| Crystal | Symmetry | System | Theory | Result |
|---|---|---|---|---|
| monoclinic BaSiO₃(111̄) surface | C2/c | terminated by O (out of SiO), with O, Si (out of SiO) and O beneath | r²SCAN | surface relaxation Δz of the outer O atoms (relative to the slab center, outward positive) -0.17 Å |
| rhombohedral Pt₂Te₃(0001) surface | R3̄m | Te-terminated, with Pt, Te and Te beneath | r²SCAN+rVV10 | surface relaxation Δz of the outer Te atoms (relative to the slab center, outward positive) 0.04 Å |
| triclinic CoSb₂S₂O₄F₁₂(010) surface | P1̄ | F-terminated, with F and S beneath | r²SCAN+U+rVV10 | surface relaxation Δz of the outer F atoms (relative to the slab center, outward positive) -0.09 Å |
| trirutile Ta₂VO₆(110) surface | - | terminated by 2 O, with O beneath | r²SCAN+U | surface relaxation Δz of the outer O atoms (relative to the slab center, outward positive) -0.07 Å |
| orthorhombic Ni₄Sn₃Sb(010) surface | Pmm2 | terminated by a half-occupied layer of SnSb, with 2 Ni beneath | r²SCAN | surface relaxation Δz of the outer Sn atoms (relative to the slab center, outward positive) -0.19 Å; surface relaxation Δz of the outer Sb atoms (relative to the slab center, outward positive) -0.03 Å |
| orthorhombic La₂Rh₃Al₉(110) surface | Cmcm | Al-terminated, with LaRh₂Al₅ beneath | r²SCAN | surface relaxation Δz of the outer Al atoms (relative to the slab center, outward positive) -0.16 Å |
| TeSeO4 | Cc | (010) surface, ending in O over TeO2 | r²SCAN | surface relaxation Δz of the outer O atoms (relative to the slab center, outward positive) 0.37 Å |
| triclinic SrZr(PO₄)₂(010) surface | P1̄ | Sr-terminated, with O beneath | r²SCAN | surface relaxation Δz of the outer Sr atoms (relative to the slab center, outward positive) -0.31 Å |
| Y5Al3C4 | P4/mbm | (100) surface, ending in Y over Al | r²SCAN | surface relaxation Δz of the outer Y atoms (relative to the slab center, outward positive) -0.17 Å |
| hexagonal Nb₃VSe₆(0001) surface | P6₃22 | terminated by a half-occupied layer of V, with 3 Se beneath | r²SCAN | surface relaxation Δz of the outer V atoms (relative to the slab center, outward positive) -0.20 Å |
| Zr4GaSi | I422 | (100) surface, ending in 2 Zr over GaSi | r²SCAN | surface relaxation Δz of the outer Zr atoms (relative to the slab center, outward positive) -0.16 Å |
| Sc8CO3N3 | R-3m | (10-11) surface, ending in half a plane of O2N over 4 Sc | r²SCAN | surface relaxation Δz of the outer N atoms (relative to the slab center, outward positive) -0.28 Å; surface relaxation Δz of the outer O atoms (relative to the slab center, outward positive) -0.35 Å |